DFT results

## SrSnS2 (Pmn21), (100) facet, 10.4 Å thick film
SevenNet-l3i5 (machine-learned potential) results
surface energy: 0.53 J/m²

## Co2AuGe4 (R-3m), (0001) facet, Ge-terminated, with Co beneath
r²SCAN results
surface energy: 1.15 J/m²

## CuHgSiPS2 (C2221), (110) facet
r²SCAN results
surface energy: 0.38 J/m²

## Ta5Pd (P4/mmm), (110) surface, 7.0 Å film
HSE results
remark: doubtful: it includes the strain energy of another functional's geometry
surface energy: 2.63 J/m²

## MgZn2Cl6 (C2/c), (100) surface
r2SCAN+rVV10 results
remark: perhaps lowered by a distortion
surface energy: 0.33 J/m²

## Heusler Rh2MnSi, (211) facet
r2SCAN+rVV10 results
surface energy: 2.28 J/m²

## Na4Tl4Al6Si6O24BrF (R3), (12-32) surface
r²SCAN results
remark: perhaps lowered by a distortion
surface energy: 1.15 J/m²

## PbBrCl (Pnma), (102) facet
r²SCAN results
surface energy: 0.21 J/m²